SnGe7Te8 (space group R3m, #160) | r²SCAN+rVV10 | static dielectric constant: 82.6
Ag3Bi2 (space group C2/m, #12) | HSE12s | computed band gap: 0.00 eV
AgTcBr5 (space group C2/c, #15) | r²SCAN+rVV10 | net magnetic moment: 0.00 μB/atom
TiMnAs2 (space group P-3m1, #164) | r2SCAN | elastic constant (C11): 152 GPa | elastic constant (C12): 53.2 GPa | elastic constant (C13): 58.0 GPa | elastic constant (C33): 169 GPa | elastic constant (C44): 87.9 GPa | elastic constant (C14): -1.1 GPa
SrAg2MnV2O8 (space group C2/c), (110) surface, ending in O (out of AgVO2) over O, AgO, V, AgVO (out of AgVO2) and O, from the bulk band edges | r²SCAN+U | surface ionization energy: 6.60 eV
HfAu2Al (space group P63/mmc, #194) | PBEsol (remark: without LO-TO splitting) | highest zone-center phonon frequency: 293 cm-1
Tl2GeAs2S6 (space group P-3) | r²SCAN+rVV10 | electrons per atom (filled shells, Tl 6s): 1.9 | band centre from the valence band top (filled shells, Tl 6s): -3.99 eV | electrons per atom (filled shells, Tl 6p): 0.9 | electrons per atom (filled shells, Ge 4s): 1.3 | band centre from the valence band top (filled shells, Ge 4s): -9.30 eV | electrons per atom (filled shells, Ge 4p): 2.2
La3Ir (space group Pnma, #62) | r2SCAN | volume: 31.8 Å³/atom
YbB12 (space group Fm-3m), (001) surface, 3.7 Å film | r²SCAN+SOC | work function: 6.00 eV; vs measured: YbB12 (phase not stated): work function = 4.2 eV (compact sample, effective value at 1900 K, thermionic emission)
Sr2PaS4 (space group Pbam, #55) | HSE06 | computed band gap: 2.17 eV
Ta6B4C5 (space group C2/m, #12), spin polarization neglected | r2SCAN | bulk modulus: 320 GPa
Mg6Rh2Pt (space group P42/mnm, #136) | r2SCAN | electrons per atom (filled shells, Rh 4d): 9.0 | band centre from the Fermi level (filled shells, Rh 4d): -1.97 eV | electrons per atom (filled shells, Pt 5d): 9.5 | band centre from the Fermi level (filled shells, Pt 5d): -3.61 eV
P63/mmc Re(0001) on P63/mmc Tc(0001) | r²SCAN+rVV10 | work of separation: 5.96 J/m² | shortest distance across: 2.76 Å | contact potential: 0.382 eV
Pb3O4 (space group Pbam, #55) | r²SCAN+SOC | undoped Seebeck coefficient (900 K): -9 μV/K
Li6Nd(BO3)3 (space group P21/c, #14) | r2SCAN (remark: 4f levels left out) | gap slope with pressure: 45.3 meV/GPa | computed gap slope with log volume: -3.56 eV | computed least direct gap slope with log volume: -3.56 eV | hydrostatic bulk modulus: 78.6 GPa
Zn2MoO4(TeO3) (space group P21), Li on Zn's site, site 2a at 0.02 0 0.26, in the growth that favours it most | r²SCAN with HSE06 band edges | formation energy with Fermi level in mid gap: 0.49 eV